Calculated properties

orthorhombic Mo4Fe2Si5 in No. 72 was studied in HSE06 hybrid DFT, where its calculated band gap equals 0.00 eV.